Task: estimate the r2SCAN+rVV10 result for Na₂BaZnSb₂ (Pmc2₁).
Answer: atomic volume 29 Å³ per atom

Task: estimate the DFT (r2SCAN) result for CaOsF₆ (R3̄).
Answer: atomic volume 15 Å³ per atom

Q: What does DFT (PBEsol) give for Zn₃CdGa₂N₂O₄ (P1) (uniaxially strained by -0.75% along [100])?
A: The atomic volume is 12 Å³ per atom.

Task: estimate the hybrid DFT (HSE06) result for Mo8CrW (P-1).
Answer: atomic volume 15 Å³ per atom